C₂CuN₂Se₂ [C2/m] by LDA => cell volume V 231.0 Å³, number of formula units Z 2, volume per atom 16.50 Å³
AlTa₄C₃ [P6₃/mmc] by PBEsol, at 300 K with vibrations, on the crystal relaxed again in that => cell volume V (Z = 2) 203.2 Å³
GaCo₄Nb [F4̄3m] by r2SCAN => cell volume V 284.8 Å³, number of formula units Z 4
Nb4C3N [Pm-3m] by PET-MAD-S 1.6 (machine-learned potential) => cell volume V 90.28 Å³, number of formula units Z 1
Ru₂ZrHfSb₂ [P4̄m2] by SCAN+rVV10 => cell volume V 122.3 Å³, number of formula units Z 1
Sc₃K₄SbS₈ [C2/m] by r²SCAN+rVV10 => cell volume V 748.8 Å³, number of formula units Z 2
ordered W₀.₅Mo₀.₅Te₂ [Pmma] by rev-vdW-DF2 => cell volume V (12 atoms) 305.0 Å³
Hf₅O₂ [C2/c] by r2SCAN => cell volume V (28 atoms) 457.5 Å³
Ba₂NF [P3̄m1] by r2SCAN => cell volume V 88.88 Å³, number of atoms in the cell 4
MnFe2Pt3Ni6 [Pmm2] by MACE-MPA-0 (machine-learned potential) => cell volume V 151.4 Å³, number of atoms in the cell 12
Mg₂Ni₃Pd₃N₂ [P4mm] by PBE => cell volume V 128.9 Å³, number of formula units Z 1
SnZrSe₄ [C2/m] by LDA => cell volume V (12 atoms) 290.6 Å³
rocksalt hafnium nitride by TPSS => cell volume V (8 atoms) 92.74 Å³
rocksalt sodium fluoride [Fm3̄m] by PW91 => cell volume V 104.4 Å³, number of atoms in the cell 8, volume per atom 13.05 Å³
Bi₄O₃S₃ [P2/m] by SevenNet-l3i5 (machine-learned potential) => cell volume V (Z = 1) 208.5 Å³, volume per atom 20.85 Å³
NiCd2Zn3O6 [R3] by HISS => cell volume V (hexagonal axes, Z = 3) 468.0 Å³, volume per atom 13.00 Å³